DFT results

K₂NaNpF₆ in P2₁/c, monoclinic by r²SCAN shifted to the HSE06 gap → long-wavelength refractive index 1.46, high-frequency dielectric constant ε∞ 2.15, RI at 589 nm 1.48, long-wavelength Δn 0.019, birefringence at 589 nm 0.024, Abbe coefficient 43
Mg₂Fe₂Ge₂N in C2/m, monoclinic, +1.5% biaxial strain in the (010) plane by OFR2 → average DOS within approximately ±0.2 eV of the Fermi level 0.553 states/eV per atom